Calculated properties

| Compound | Symmetry | Case | Theory | Remark | ΔH$_{f}$ [eV atom⁻¹] | experimental value |
|---|---|---|---|---|---|---|
| Cd0.875Ti0.125S | P63mc | random alloy | r2SCAN+rVV10 | - | -0.81 | - |
| Ir5InGa4 | P4/mmm | - | r2SCAN | - | -0.39 | - |
| Zr2Ir2BiAs | #6 | - | r2SCAN | - | -0.90 | - |
| Bi$_{2}$Ge$_{3}$Se$_{6}$ | R3m, No. 160 | - | r2SCAN | - | -0.24 | - |
| Mo$_{2}$Nb$_{2}$CN$_{3}$ | P2/m, No. 10 | - | PBEsol | - | -0.80 | - |
| SrLaBi2S4F2 | P4mm | - | r2SCAN | - | -2.06 | - |
| Cu$_{3}$CoCd$_{4}$ | P4/mmm, No. 123 | - | LDA | - | 0.13 | - |
| K$_{3}$SiF$_{7}$ | P4/mbm, No. 127 | - | r2SCAN | - | -3.33 | - |
| Th$_{2}$S$_{3}$ | Pnma, No. 62 | - | r2SCAN | - | -2.23 | formation enthalpy = -262 kcal/mol (298 K) |
| NiSiP | F-43m, No. 216 | - | r2SCAN | - | -0.12 | - |
| Cm$_{4}$Se$_{7}$S | P1, No. 1 | - | r2SCAN | - | -1.77 | - |
| Li$_{3}$ClI$_{2}$ | Imm2, No. 44 | - | HSE06 | - | -1.58 | - |
| Co2SbPO6 | Cmcm | - | HSE06 | not the ground state; doubtful: it includes the strain energy of another functional's geometry | -1.89 | - |
| C$_{16}$H$_{17}$AlBrNS | P-1, No. 2 | - | r2SCAN+rVV10 | - | -0.04 | - |
| Fe2RhSi | P4mm | - | r2SCAN | - | -0.37 | - |
| Te2P2Se | R-3m | - | r2SCAN+D3(BJ) | - | 0.14 | - |
| NiRbBr$_{3}$ | P6$_{3}$/mmc, No. 194 | - | r2SCAN+U+rVV10 | - | -1.22 | - |
| Heusler SnHfRu$_{2}$ | Fm-3m, No. 225 | - | BEEF-vdW, with its ensemble's spread | - | -0.62 | - |
| Ca2ErUO6 | R3 | - | r2SCAN+U | - | -3.63 | - |
| Al4B6O15 | R3 | - | r2SCAN+rVV10 | - | -2.90 | - |
| cristobalite-type BAsO4 | I-4 | - | r2SCAN | - | -1.82 | - |
| V$_{2}$TaHfC$_{4}$ | Cmmm, No. 65 | - | MS0 | - | -0.47 | - |
| Ge$_{0.933}$Cr$_{0.067}$Te | R3m, No. 160 | statistically disordered mixed crystal | r2SCAN+rVV10 | - | -0.05 | - |
| Cd$_{2}$CaSe$_{3}$ | Cc, No. 9 | - | r2SCAN | - | -1.17 | - |